Computed values

Formula & Symmetry & Theory & Remark & Result \\
\hline
PbSi$_{4}$O$_{9}$ & C2 & vdW-DF2 & - & unit cell volume (28 atoms) 333.5 Å³ \\
CeNiBi & P63/mmc & r²SCAN+rVV10 & - & unit-cell volume (6 atoms) 142.7 Å³ \\
alpha-manganous sulfide & Fm-3m & PBE+U & - & volume of the conventional unit cell 147.0 Å³; number of formula units Z 4 \\
CdMgSSe & Pmm2 & r2SCAN meta-GGA & - & conventional cell volume 102.8 Å³; number of formula units Z 1 \\
GaAlNi$_{3}$Ta & Pmm2 & MACE-MPA-0 (machine-learned potential) & - & volume of the conventional unit cell 77.30 Å³; number of formula units Z 1 \\
La3YO6 & Cm & PET-OMat-S (machine-learned potential) & - & cell volume V (20 atoms) 318.2 Å³ \\
BeNi$_{2}$Li & Fm-3m & r2SCAN meta-GGA & - & conventional cell volume (16 atoms) 149.3 Å³ \\
SO$_{2}$ (sulfurous anhydride) & Fm-3m & vdW-DF3-opt2 & - & volume of the conventional unit cell 117.7 Å³; number of formula units Z 4 \\
B2 barium monotelluride & - & r²SCANh & - & unit cell volume (2 atoms) 76.01 Å³; volume per atom 38.01 Å³ \\
Cr$_{3}$O$_{8}$ & P-3 & r²SCAN+U & - & unit cell volume 152.7 Å³; number of formula units Z 1 \\
SnAgCoGe$_{2}$ & P3$_{1}$21 & r2SCAN meta-GGA & - & cell volume V 265.8 Å³; number of formula units Z 3; volume per atom 17.72 Å³ \\
AlInGa2PSb3 & Pm & DFT (PBEsol) & - & volume of the conventional unit cell 223.2 Å³; number of atoms in the cell 8 \\
MoK$_{3}$O$_{3}$F$_{3}$ & R3 & DFT (PBEsol) & - & volume of the unit cell (hexagonal axes) 509.9 Å³; number of atoms in the cell 30 \\
CsScS2 & P63/mmc & r2SCAN meta-GGA & - & unit cell volume (8 atoms) 207.8 Å³ \\
MgSiSb$_{2}$ & Pna2$_{1}$ & PET-MAD-S 1.6 (machine-learned potential) & - & conventional cell volume (16 atoms) 484.0 Å³ \\
Al$_{4}$CoRh$_{2}$Ir & R-3m & GAM & - & cell volume (hexagonal axes) 314.2 Å³; number of formula units Z 3 \\
InZnPdRh & Cmm2 & PET-OMat-S (machine-learned potential) & doubtful: it relaxed to a cell whose proportions differ from the given one's by over 8% & cell volume (Z = 2) 126.2 Å³; volume per atom 15.77 Å³ \\
Co$_{3}$ScC & Pm-3m & r2SCAN meta-GGA & - & cell volume (5 atoms) 56.30 Å³ \\
W$_{3}$Ti$_{3}$Sb$_{2}$ & R32 & DFT (PBEsol) & - & unit-cell volume (hexagonal axes, 24 atoms) 393.9 Å³ \\
Y$_{3}$Sr$_{2}$As$_{3}$ & I4/mmm & r2SCAN meta-GGA & - & volume of the unit cell (16 atoms) 515.7 Å³ \\
PdMnGe$_{2}$ & P2$_{1}$/m & r2SCAN meta-GGA & - & unit cell volume (16 atoms) 253.3 Å³ \\
BAs (boron monoarsenide) & P6$_{3}$/mmc & DFT-LDA & - & unit-cell volume (Z = 2) 70.21 Å³ \\
δ3-molybdenum mononitride & - & PET-OMAD-S (machine-learned potential) & - & cell volume 157.0 Å³; number of atoms in the cell 16 \\
In (indium metal) & I4$_{1}$/amd & PET-OMat-S (machine-learned potential) & - & unit-cell volume (4 atoms) 114.3 Å³ \\